Calculated properties

VIn3O6 [R3, #146] was studied in DFT (PBEsol) (remark: other calculations of this phase find no net moment), where its total spin moment per formula unit equals 1.91 μB. Within DFT (r2SCAN), Sc2MgSb2Te [Immm] is found to have a magnetic moment of 0.00 μB per formula unit. GaOI [P4/nmm] was studied in r2SCAN+D4, where its total spin moment per formula unit equals 0.00 μB. Sc6PdSe2 [Pnma, #62] was studied in DFT (r2SCAN), where its net moment equals 0.00 μB/formula unit.